Computed values

La2 O6 Pu1 Rb2 [C2/m, #12] / r2SCAN meta-GGA / distance to the convex hull 47 meV per atom / E_coh 5.68 eV per atom / density 5.70 g cm⁻³ / ΔE_f with SOC -2.997 eV per atom
Br4 I2 Rb2 Te1 [I4/mmm, #139] / r²SCAN+rVV10 / distance to the convex hull 11 meV per atom / E_coh 2.52 eV per atom / density 4.32 g cm⁻³ / ΔE_f with SOC -1.066 eV per atom